Computed values

## tetradymite-type Bi2Te2Se (R-3m), sheet, 3 layers
PBE+D3(BJ) results
cleavage energy E_cl: 0.44 J/m2

## KMoAsO6 (P312)
an independent-particle absorption spectrum (r²SCAN, shifted to HSE06's gap) results
Δn(589 nm): 0.240
n at 589 nm: 2.11
computed optical absorption edge minus bandgap: 0.50 eV

## Mn2Cu3 (C2/m, monoclinic), +3% equibiaxial strain in (001), other strain components zero
DFT-LDA results
total magnetic moment per atom: 1.35 μB/atom

## LaSCl (Pnma, orthorhombic)
DFT (PBE) results
formation energy from the elements: -2.29 eV atom⁻¹

## Eu3BO6 (Cmc21, orthorhombic)
r2SCAN meta-GGA results
formation energy from the elements: -3.01 eV atom⁻¹

## Li3Cu (Pm-3m, cubic)
DFT (PBEsol) results
min. optical phonon freq. at Γ (imag. as negative): 192.8 cm⁻¹
e-ph coupling constant: 0.437
electron mean free path at 300 K: 8.277 nm

## TiTaWAl5 (P4/mmm, tetragonal)
PET-OMAD-S (machine-learned potential) results
remark: without LO-TO splitting
maximum zone-center phonon frequency (no LO-TO splitting): 333 cm⁻¹

## Na3TlSiO4 (P-1, triclinic)
r2SCAN meta-GGA results
atomic volume: 14.3 Å^3/atom